First-principles data

Formula; Symmetry; Method; Remark; Result
Be2Mn2Al3Rh5Se16; P2/m; DFT-r2SCAN; -; "E_hull (compound itself excluded from the hull) 77 meV per atom; E_coh 4.00 eV per atom; total density of states (TDOS) at EF 0.12 per eV per atom"
PbZrO3; Amm2; r2SCAN+rVV10; with spin-orbit coupling; E_hull (compound itself excluded from the hull) 52 meV per atom